| compound | symmetry | theory | result |
|---|---|---|---|
| RhSb$_{3}$S$_{8}$ | R$\bar{3}$m, no. 166 | r2SCAN+D3(BJ) | cell volume (hexagonal axes) 782.8 Å³; number of atoms in the cell 36 |
| A15 Ta$_{3}$Au | - | MACE-MPA-0 (machine-learned potential) | unit cell volume 138.9 Å³; number of atoms in the cell 8 |
| Zr$_{3}$Ru$_{4}$In | R$\bar{3}$m, no. 166 | DFT (r2SCAN) | unit-cell volume (hexagonal axes) 408.2 Å³; number of atoms in the cell 24 |
| cubic K$_{2}$SnCl$_{6}$ | Fm$\bar{3}$m, no. 225 | PET-OMAD-S (machine-learned potential) | unit cell volume (36 atoms) 984.9 Å³; volume per atom 27.36 Å³ |
| Fe3Co | Cmmm | MEAM (force field) | volume of the unit cell (8 atoms) 92.51 Å³; volume per atom 11.56 Å³ |
| W2TaGeSi5 | Cm | MACE-MPA-0 (machine-learned potential) | unit cell volume (18 atoms) 253.1 Å³ |
| Sc$_{3}$Cd$_{2}$In | P4/mmm, no. 123 | PET-OMat-S (machine-learned potential) | volume of the conventional unit cell 134.4 Å³; number of atoms in the cell 6 |
| TlBO$_{2}$ | R$\bar{3}$c, no. 167 | r2SCAN+rVV10 | volume of the unit cell (hexagonal axes) 1084 Å³; number of formula units Z 18; volume per atom 15.06 Å³ |
| tetragonal Na2PbCoO4 (sodium lead cobalt oxide) | No. 82 | r2SCAN+U | unit cell volume 229.8 Å³; number of atoms in the cell 16; volume per atom 14.36 Å³ |
| LaFe3Si2 | P6/mmm | DFT (r2SCAN) | unit-cell volume (Z = 1) 92.94 Å³; volume per atom 15.49 Å³ |
| LaPtAl$_{3}$ | I4mm, no. 107 | hybrid DFT (HSE06) | volume of the conventional unit cell 203.7 Å³; number of atoms in the cell 10 |
| BaGa$_{4}$ | I4/mmm, no. 139 | PET-MAD-S 1.6 (machine-learned potential) | volume of the conventional unit cell (Z = 2) 222.6 Å³; volume per atom 22.26 Å³ |
| K$_{2}$PdSe$_{10}$ | Pbam, no. 55 | LAK | cell volume V 1641 Å³; number of atoms in the cell 52 |
| Ti$_{3}$B$_{2}$Si | P6$_{3}$/mmc, no. 194 | PET-MAD-S 1.6 (machine-learned potential) | unit cell volume 157.6 Å³; number of formula units Z 2; volume per atom 13.13 Å³ |
| SrBa$_{3}$S$_{4}$ | P4/mmm, no. 123 | vdW-DF | volume of the unit cell 267.0 Å³; number of formula units Z 1 |
| RbH$_{2}$SI | Pmma, no. 51 | DFT (r2SCAN) | unit-cell volume (10 atoms) 332.8 Å³ |
| La$_{4}$CuIn | C2/c, no. 15 | DFT (r2SCAN) | volume of the unit cell 738.7 Å³; number of formula units Z 4 |
| Si$_{4}$Ge$_{3}$C | P$\bar{4}$3m, no. 215 | DFT (r2SCAN) | conventional cell volume 144.1 Å³; number of atoms in the cell 8 |
| CaYAuTe$_{3}$ | Cmcm, no. 63 | BEEF-vdW | conventional cell volume 725.5 Å³; number of formula units Z 4 |
| α-Sr2CrO4 | I4/mmm | DFT (r2SCAN) | conventional cell volume (14 atoms) 181.3 Å³ |
| WMn3Ni12 | Im-3m | DFT (r2SCAN) | volume of the unit cell (32 atoms) 361.6 Å³; volume per atom 11.30 Å³ |
| Sc$_{3}$AlN$_{4}$ | Amm2, no. 38 | DFT (LDA) | unit-cell volume 213.0 Å³; number of formula units Z 2 |
| Rh3Bi2S2 | C2/m | DFT (r2SCAN) | conventional cell volume (Z = 4) 562.5 Å³ |
| DyCuOSe | P4/nmm, no. 129 | DFT (r2SCAN) | unit cell volume (8 atoms) 130.2 Å³ |